First-principles data

[PBEsol] As₄AuCu₃La₂ (C222), Sb(As) defect (site 3 of 3), 1 in 12: D(E) averaged from about 0.4 eV below to about 0.4 eV above E_F = 0.246 states/eV per atom
[r2SCAN] Ga₂Ir₂Y (P4/nmm): average volume of yttrium atoms by Bader partitioning = 15.3 Å³, average volume of iridium atoms by Bader partitioning = 23.9 Å³, average volume of gallium atoms by Bader partitioning = 13.3 Å³